When La1 Mg4 Pt2 Sr1 in Amm2 is calculated with r2SCAN, the states at Fermi level with spin-orbit coupling is 0.57 per eV per atom.
When Pt1 Sr2 Zn7 in P-4m2 is calculated with r2SCAN, the states at Fermi level with spin-orbit coupling is 0.45 per eV per atom.
When Ta4SiP in P4/mcc is calculated with r2SCAN, the states at Fermi level with spin-orbit coupling is 0.64 per eV per atom and the cohesive energy with spin-orbit coupling is 7.01 eV/atom.
When CuAu2ZnGa in P21/m is calculated with r2SCAN, the states at Fermi level with spin-orbit coupling is 0.23 per eV per atom.
We ran r2SCAN on Ag3 Ca4 Sn1 in R-3m and found that its states at Fermi level with spin-orbit coupling is 0.44 per eV per atom.
We ran r2SCAN on Nb2 Sn1 V1 in P4_2/mmc and found that its states at Fermi level with spin-orbit coupling is 1.31 per eV per atom.
We ran r2SCAN on Sb3 Sn3 Zr10 in P-62m and found that its states at Fermi level with spin-orbit coupling is 0.62 per eV per atom.
When As2 Ra1 U1 in R-3m is calculated with r2SCAN+rVV10, the states at Fermi level with spin-orbit coupling is 0.69 per eV per atom.
When Bi2 In1 P2 Pt7 in I4/mmm is calculated with r2SCAN, the states at Fermi level with spin-orbit coupling is 0.26 per eV per atom.
We ran r2SCAN on MgHfSn2 in R-3m and found that its states at Fermi level with spin-orbit coupling is 0.36 per eV per atom.
We ran r2SCAN on Nb3 O9 Th1 in P2_1/m and found that its states at Fermi level with spin-orbit coupling is 0.11 per eV per atom.
When titanium ditelluride in P6_3mc is calculated with r2SCAN+rVV10, the states at Fermi level with spin-orbit coupling is 0.48 per eV per atom.
We ran r2SCAN on Hf3CuZn8 in R3m and found that its states at Fermi level with spin-orbit coupling is 0.38 per eV per atom and its cohesive energy with spin-orbit coupling is 2.98 eV/atom.
We ran r2SCAN on Co1 Mo1 Ta2 in P4/mmm and found that its states at Fermi level with spin-orbit coupling is 0.54 per eV per atom.
We ran r2SCAN on Fe1 Pt12 V3 in P4/mmm and found that its states at Fermi level with spin-orbit coupling is 0.90 per eV per atom and its cohesive energy with spin-orbit coupling is 5.47 eV/atom.
When P4 Sr3 Ta1 in Pnma is calculated with r2SCAN+rVV10, the states at Fermi level with spin-orbit coupling is 0.08 per eV per atom.
We ran r2SCAN+U on Ir1 Ni1 O6 Rh1 in P-31c and found that its states at Fermi level with spin-orbit coupling is 0.44 per eV per atom.
When Cu2 Mn1 O6 Te1 in R3 is calculated with r2SCAN+U, the states at Fermi level with spin-orbit coupling is 0.13 per eV per atom.
We ran r2SCAN on Fe1 N1 Ni2 Pt1 in P4/mmm and found that its states at Fermi level with spin-orbit coupling is 0.53 per eV per atom and its cohesive energy with spin-orbit coupling is 4.89 eV/atom.
When Pd2 Pt3 Sr1 in P6/mmm is calculated with r2SCAN, the states at Fermi level with spin-orbit coupling is 0.59 per eV per atom.
We ran r2SCAN on Ag8 Au1 Ca3 in R3m and found that its states at Fermi level with spin-orbit coupling is 0.39 per eV per atom.
When B1 Rh6 Sb2 in C2/m is calculated with r2SCAN, the states at Fermi level with spin-orbit coupling is 0.69 per eV per atom.
We ran r2SCAN+rVV10 on Ba1 Ge1 Ir1 Sr1 in R3m and found that its states at Fermi level with spin-orbit coupling is 0.79 per eV per atom.
When Ba4AuZn in P4/mmm is calculated with r2SCAN+rVV10, the states at Fermi level with spin-orbit coupling is 0.96 per eV per atom.